Formula  Space group  Theory  ⟨ε2^inter⟩ (λ = 800–2500 nm)  Average C_abs/V of a small sphere in water (λ = 700–1350 nm) [μm² per μm³]  Average C_abs/V of a small sphere in water (λ = 400–700 nm) [μm² per μm³]
TiWC2 (titanium tungsten carbide)  R-3m, No. 166  DFT-r2SCAN  45.4  5.7  16.2
Y-Ni compound Y3Ni  Cmcm, No. 63  DFT-r2SCAN  32.6  6.7  19.1
KCaRh4As4 (potassium calcium rhodium arsenide)  Cmmm, No. 65  DFT-r2SCAN  19.7  9.2  18.1
ScTaC2 (scandium tantalum carbide)  R-3m, No. 166  DFT-r2SCAN  24.2  6.5  16.4
CsCl-type GaRu  -  DFT-r2SCAN  6.9  7.2  20.8
half-Heusler MgNiSb  -  DFT-r2SCAN  4.2  14.8  14.1
NbTeSe  P3m1  DFT-r2SCAN  18.7  6.6  16.4